Simulation summary

We ran r²SCAN on Dy3CuSiS7 in P63 and found that its conventional cell volume is 479.3 Å³, its number of atoms in the cell is 24 and its volume per atom is 19.97 Å³.

When SiO2 in #40 is calculated with r²SCAN, the unit cell volume (24 atoms) is 361.4 Å³ and the volume per atom is 15.06 Å³.

We ran rev-vdW-DF2 on CdSnSe2 in #99 and found that its volume of the conventional unit cell (4 atoms) is 108.4 Å³.

When TiO2 in #137 is calculated with CHGNet 0.3.0 (machine-learned potential), the conventional cell volume is 62.13 Å³ and the number of formula units Z is 2.

We ran r²SCAN on Hf2Zr2C3 in C2/m and found that its cell volume (14 atoms) is 204.5 Å³.

When L12 NbRh3 is calculated with GGA-PBEsol, the unit cell volume is 56.81 Å³ and the number of formula units Z is 1.

We ran GFN1-xTB (tight binding) on InGa2BN4 in #156 and found that its volume of the unit cell is 95.98 Å³, its number of formula units Z is 1 and its volume per atom is 12.00 Å³.

We ran r²SCAN on Mn2NF in #8 and found that its cell volume V (Z = 2) is 98.64 Å³.